- orthorhombic Sn5Co6Sm3 in #71: DFT (PBEsol) (remark: 4f moments left out) net moment per formula unit 0.00 μB
- orthorhombic FeSr2BaO5 in #71: OFR2 (remark: doubtful: the k-mesh, or the interpolation on it, may be too coarse) net moment per formula unit 2.75 μB
- triclinic La6Si2O3N6 in #2: r2SCAN+rVV10 net moment per formula unit 0.00 μB
- orthorhombic MnCu2GeS4 in #31: DFT (PBE) (remark: other calculations of this phase find no net moment) net moment per formula unit 5.00 μB
- CoCrO3 in R3c: DFT (r2SCAN) net moment per formula unit 3.0 μB
- tetragonal Cr4BiLiO8 in #119: DFT (PBEsol) net moment per formula unit 0.00 μB
- tetragonal AlGaRu2Ge in #107: DFT (r2SCAN) net moment per formula unit 0.00 μB
- monoclinic NiPt3Fe2 in #12: DFT (r2SCAN) (remark: another spin order may be lower) net moment per formula unit 8.79 μB
- NaMoRe2O6 in P1: DFT (r2SCAN) net moment per formula unit 0.00 μB
- rhombohedral WTaAgO6 in #146: hybrid DFT (HSE06) net moment per formula unit 0.00 μB
- tetragonal PtPd8 in #139: DFT (r2SCAN) net moment per formula unit 3.39 μB
- tetragonal Ni9Co3O16 in #115: PBE+U (remark: another spin order may be lower) net moment per formula unit 3.00 μB